DFT results

Calculations on La2NiO6Zn (space group #148) (temperature: 300 K) with r²SCAN+U yield a 3rd-order/2nd-order force ratio in percent for thermal displacements with classical statistics of 15, a percent of heat-carrying phonon scattering due to four-phonon processes of 16 and a coherences' conductivity κ_C as a percentage of total lattice thermal conductivity of 17. With PBEsol+SOC, we obtain for UPAs (space group P4/nmm) a net spin moment of 0.35 μ_B/atom. With HSE06, we obtain for Na2P2Ra (space group #139) a calculated electronic band gap of 0.90 eV. Calculations on Pt2Rh (space group #164) with r2SCAN yield a mean Bader charge on rhodium atoms of 0.20 e and a mean Bader charge on platinum atoms of -0.10 e.